First-principles data

Compound & Symmetry & measured & Theory & Remark & Result \\
\hline
KV6O11 & P21 & - & r2SCAN+U & - & E$_{hull}$ 10 meV per atom; ρ 4.52 g/cc \\
MgRuNbO6 & P42nm & - & r2SCAN meta-GGA & - & E$_{hull}$ 44 meV per atom; cohesive energy (E$_{coh}$) 5.72 eV per atom; ρ 5.24 g/cc \\
Sr$_{3}$Cu & Cmcm, orthorhombic & - & r2SCAN+rVV10 & - & E$_{hull}$ 66 meV per atom; cohesive energy (E$_{coh}$) 2.45 eV per atom; ρ 3.34 g/cc \\
Rb$_{2}$PuSe$_{3}$ & C2/m, monoclinic & - & r2SCAN+rVV10 & - & E$_{hull}$ 6 meV per atom; cohesive energy (E$_{coh}$) 3.83 eV per atom; ρ 5.47 g/cc; formation energy with SOC -1.590 eV per atom \\
Cs3Sr2UTe6 & C2/m, #12 & - & r2SCAN+rVV10 & - & E$_{hull}$ 6 meV per atom; cohesive energy (E$_{coh}$) 3.75 eV per atom; ρ 5.17 g/cc; formation energy with SOC -1.487 eV per atom \\
SnCl$_{4}$·8H$_{2}$O & C2/c, monoclinic & - & r2SCAN+rVV10 & - & E$_{hull}$ 0.0 meV per atom; cohesive energy (E$_{coh}$) 3.50 eV per atom; ρ 2.10 g/cc; formation energy with SOC -1.124 eV per atom \\
RbNaPH & P3m1 & - & r2SCAN+rVV10 & - & E$_{hull}$ 6 meV per atom; cohesive energy (E$_{coh}$) 2.39 eV per atom; ρ 2.39 g/cc \\
Ca$_{2}$CeZrP$_{4}$ & P2/m, monoclinic & - & r2SCAN meta-GGA & - & E$_{hull}$ 14 meV per atom; cohesive energy (E$_{coh}$) 4.91 eV per atom; ρ 3.93 g/cc \\
CaMgCl$_{4}$ & P2/m, monoclinic & - & r2SCAN+rVV10 & - & E$_{hull}$ 40 meV per atom; cohesive energy (E$_{coh}$) 4.03 eV per atom; ρ 2.30 g/cc \\
KErP2S7 & P21/c & - & r2SCAN meta-GGA & 4f levels left out & E$_{hull}$ 0.0 meV per atom; ρ 3.09 g/cc \\
Ag$_{3}$Mn$_{3}$VS$_{8}$ & R$\bar{3}$m, rhombohedral & - & r2SCAN meta-GGA & - & E$_{hull}$ 33 meV per atom; cohesive energy (E$_{coh}$) 3.79 eV per atom; ρ 4.84 g/cc \\
La$_{2}$PdO$_{4}$ & P4/ncc, tetragonal & La2PdO4 (I4/mmm): density 7.177 g/cm³ (powder, X-ray) & r2SCAN meta-GGA & - & E$_{hull}$ 38 meV per atom; cohesive energy (E$_{coh}$) 6.16 eV per atom; ρ 6.60 g/cc \\